HSE06+D3(BJ) predicts that SbI3Br2Cl6 (space group P-1) (at 1.5 GPa) (remark: without LO-TO splitting) has a highest-frequency Γ mode without LO–TO splitting of 381 cm^-1.

r²SCAN predicts that Nb12MoSn3 (space group Pmmm) has an absorptive part of the interband relative permittivity at 0.5 eV of 127, an absorptive part of the interband relative permittivity at 0.75 eV of 78, an absorptive part of the interband relative permittivity at 1 eV of 58, an absorptive part of the interband relative permittivity at 1.25 eV of 49, an absorptive part of the interband relative permittivity at 1.5 eV of 40 and an absorptive part of the interband relative permittivity at 2 eV of 27.